Simulation summary

We ran r2SCAN + spin-orbit coupling on C6H12N6O10Zn [P-1] and found that its valence-band spin-splitting energy is 0.00 meV, its k-linear spin-splitting coefficient of the valence band is 0.00 eV Å, its spin splitting ΔCB is 0.00 meV and its k-linear conduction-band spin-splitting coefficient is 0.00 eV Å.
When C3H6ClN3 [P21/c] is calculated with r2SCAN + spin-orbit coupling, the valence-band spin-splitting energy is 0.00 meV, the k-linear spin-splitting coefficient of the valence band is 0.00 eV Å, the spin splitting ΔCB is 0.00 meV and the k-linear conduction-band spin-splitting coefficient is 0.00 eV Å.
We ran r2SCAN + spin-orbit coupling on CsLiSrBr4 [P21/m] and found that its valence-band spin-splitting energy is 0.00 meV, its k-linear spin-splitting coefficient of the valence band is 0.00 eV Å, its spin splitting ΔCB is 0.00 meV and its k-linear conduction-band spin-splitting coefficient is 0.00 eV Å.
We ran r2SCAN + spin-orbit coupling on Rb2NaNbSe4 [Fddd] and found that its valence-band spin-splitting energy is 0.00 meV, its k-linear spin-splitting coefficient of the valence band is 0.00 eV Å, its spin splitting ΔCB is 0.00 meV and its k-linear conduction-band spin-splitting coefficient is 0.00 eV Å.
We ran r2SCAN + spin-orbit coupling on C12H8F2OS [P-1] and found that its valence-band spin-splitting energy is 0.00 meV, its k-linear spin-splitting coefficient of the valence band is 0.00 eV Å, its spin splitting ΔCB is 0.00 meV and its k-linear conduction-band spin-splitting coefficient is 0.00 eV Å.
When CoSCl [C2/m] is calculated with r2SCAN + spin-orbit coupling, the valence-band spin-splitting energy is 0.00 meV, the k-linear spin-splitting coefficient of the valence band is 0.00 eV Å, the spin splitting ΔCB is 0.00 meV and the k-linear conduction-band spin-splitting coefficient is 0.00 eV Å.
When CsKTiS3 [C2/c] is calculated with r2SCAN + spin-orbit coupling, the valence-band spin-splitting energy is 0.00 meV, the k-linear spin-splitting coefficient of the valence band is 0.00 eV Å, the spin splitting ΔCB is 0.00 meV and the k-linear conduction-band spin-splitting coefficient is 0.00 eV Å.
When Hg3SiO2F6 [P-3m1] is calculated with r2SCAN + spin-orbit coupling, the valence-band spin-splitting energy is 0.00 meV, the k-linear spin-splitting coefficient of the valence band is 0.00 eV Å, the spin splitting ΔCB is 0.00 meV and the k-linear conduction-band spin-splitting coefficient is 0.00 eV Å.
When SrYAgSe3 [Pnma] is calculated with r2SCAN + spin-orbit coupling, the valence-band spin-splitting energy is 0.00 meV, the k-linear spin-splitting coefficient of the valence band is 0.00 eV Å, the spin splitting ΔCB is 0.00 meV and the k-linear conduction-band spin-splitting coefficient is 0.00 eV Å.
When tetragonal Ru2Si3 is calculated with r2SCAN + spin-orbit coupling, the valence-band spin-splitting energy is 0.00 meV and the spin splitting ΔCB is 0.00 meV.
When CuAlHfS4 [Imma] is calculated with r2SCAN + spin-orbit coupling, the valence-band spin-splitting energy is 0.00 meV, the k-linear spin-splitting coefficient of the valence band is 0.00 eV Å, the spin splitting ΔCB is 0.00 meV and the k-linear conduction-band spin-splitting coefficient is 0.00 eV Å.
We ran r2SCAN + spin-orbit coupling on α-LaS2 and found that its valence-band spin-splitting energy is 0.00 meV, its k-linear spin-splitting coefficient of the valence band is 0.00 eV Å, its spin splitting ΔCB is 0.00 meV and its k-linear conduction-band spin-splitting coefficient is 0.00 eV Å.
When Rb2LiNbS4 [Fddd] is calculated with r2SCAN + spin-orbit coupling, the valence-band spin-splitting energy is 0.00 meV, the k-linear spin-splitting coefficient of the valence band is 0.00 eV Å, the spin splitting ΔCB is 0.00 meV and the k-linear conduction-band spin-splitting coefficient is 0.00 eV Å.
We ran r2SCAN + spin-orbit coupling on Sr3CaO4 [Pm-3m] and found that its valence-band spin-splitting energy is 0.00 meV, its k-linear spin-splitting coefficient of the valence band is 0.00 eV Å, its spin-orbit split-off energy of the conduction band is 0.004 eV, its spin splitting ΔCB is 0.00 meV and its k-linear conduction-band spin-splitting coefficient is 0.00 eV Å.
When Cs2SnGe3O9 [P63/m] is calculated with r2SCAN + spin-orbit coupling, the valence-band spin-splitting energy is 0.00 meV, the k-linear spin-splitting coefficient of the valence band is 0.00 eV Å, the spin splitting ΔCB is 0.00 meV and the k-linear conduction-band spin-splitting coefficient is 0.00 eV Å.
We ran r2SCAN + spin-orbit coupling on SrZnP14 [Pnma] and found that its valence-band spin-splitting energy is 0.00 meV, its k-linear spin-splitting coefficient of the valence band is 0.00 eV Å, its spin splitting ΔCB is 0.00 meV and its k-linear conduction-band spin-splitting coefficient is 0.00 eV Å.
When Ag2ScAsSe4 [Imma] is calculated with r2SCAN + spin-orbit coupling, the valence-band spin-splitting energy is 0.00 meV, the k-linear spin-splitting coefficient of the valence band is 0.00 eV Å, the spin splitting ΔCB is 0.00 meV and the k-linear conduction-band spin-splitting coefficient is 0.00 eV Å.
When C11H9CdN7O4 [P-1] is calculated with r2SCAN + spin-orbit coupling, the valence-band spin-splitting energy is 0.00 meV, the k-linear spin-splitting coefficient of the valence band is 0.00 eV Å, the spin splitting ΔCB is 0.00 meV and the k-linear conduction-band spin-splitting coefficient is 0.00 eV Å.
When Ca3C3Se [P-6m2] is calculated with r2SCAN + spin-orbit coupling, the valence-band spin-splitting energy is 0.00 meV and the spin splitting ΔCB is 0.00 meV.
When K2AtBr [R-3m] is calculated with r2SCAN + spin-orbit coupling, the valence-band spin-splitting energy is 0.00 meV, the k-linear spin-splitting coefficient of the valence band is 0.00 eV Å, the spin splitting ΔCB is 0.00 meV and the k-linear conduction-band spin-splitting coefficient is 0.00 eV Å.
We ran r2SCAN + spin-orbit coupling on trigonal K3NaCr2O8 and found that its valence-band spin-splitting energy is 0.00 meV, its k-linear spin-splitting coefficient of the valence band is 0.00 eV Å, its spin splitting ΔCB is 0.00 meV and its k-linear conduction-band spin-splitting coefficient is 0.00 eV Å.
When YBiHgO4 [C2/m] is calculated with r2SCAN + spin-orbit coupling, the valence-band spin-splitting energy is 0.00 meV, the k-linear spin-splitting coefficient of the valence band is 0.00 eV Å, the spin splitting ΔCB is 0.00 meV and the k-linear conduction-band spin-splitting coefficient is 0.00 eV Å.
When rhombohedral Sb2Se3 is calculated with r2SCAN + spin-orbit coupling, the valence-band spin-splitting energy is 0.00 meV, the k-linear spin-splitting coefficient of the valence band is 0.00 eV Å, the spin splitting ΔCB is 0.00 meV and the k-linear conduction-band spin-splitting coefficient is 0.00 eV Å.
When Mg3ZnO4 [Pm-3m] is calculated with r2SCAN + spin-orbit coupling, the valence-band spin-splitting energy is 0.00 meV, the k-linear spin-splitting coefficient of the valence band is 0.00 eV Å, the spin splitting ΔCB is 0.00 meV and the k-linear conduction-band spin-splitting coefficient is 0.00 eV Å.
We ran r2SCAN + spin-orbit coupling on BaCaCdCl6 [P-31c] and found that its valence-band spin-splitting energy is 0.00 meV, its k-linear spin-splitting coefficient of the valence band is 0.00 eV Å, its spin splitting ΔCB is 0.00 meV and its k-linear conduction-band spin-splitting coefficient is 0.00 eV Å.
When SrSiN2 [P21/c] is calculated with r2SCAN + spin-orbit coupling, the valence-band spin-splitting energy is 0.00 meV, the k-linear spin-splitting coefficient of the valence band is 0.00 eV Å, the spin splitting ΔCB is 0.00 meV and the k-linear conduction-band spin-splitting coefficient is 0.00 eV Å.
When Ba2Sb2O7 [Imma] is calculated with r2SCAN + spin-orbit coupling, the valence-band spin-splitting energy is 0.00 meV, the k-linear spin-splitting coefficient of the valence band is 0.00 eV Å, the spin splitting ΔCB is 0.00 meV and the k-linear conduction-band spin-splitting coefficient is 0.00 eV Å.
When RbAgO2 [Cmcm] is calculated with r2SCAN + spin-orbit coupling, the valence-band spin-splitting energy is 0.00 meV, the k-linear spin-splitting coefficient of the valence band is 0.00 eV Å, the spin splitting ΔCB is 0.00 meV and the k-linear conduction-band spin-splitting coefficient is 0.00 eV Å.
We ran r2SCAN + spin-orbit coupling on KBa2PaS5 [Immm] and found that its valence-band spin-splitting energy is 0.00 meV, its k-linear spin-splitting coefficient of the valence band is 0.00 eV Å, its spin splitting ΔCB is 0.00 meV and its k-linear conduction-band spin-splitting coefficient is 0.00 eV Å.
When SrAs [Immm] is calculated with r2SCAN + spin-orbit coupling, the valence-band spin-splitting energy is 0.00 meV, the k-linear spin-splitting coefficient of the valence band is 0.00 eV Å, the spin splitting ΔCB is 0.00 meV and the k-linear conduction-band spin-splitting coefficient is 0.00 eV Å.
We ran r2SCAN + spin-orbit coupling on InPS4 [P-42c] and found that its valence-band spin-splitting energy is 0.00 meV and its spin splitting ΔCB is 0.00 meV.
When TlLa2AgS4 [Cmcm] is calculated with r2SCAN + spin-orbit coupling, the valence-band spin-splitting energy is 0.00 meV, the k-linear spin-splitting coefficient of the valence band is 0.00 eV Å, the spin splitting ΔCB is 0.00 meV and the k-linear conduction-band spin-splitting coefficient is 0.00 eV Å.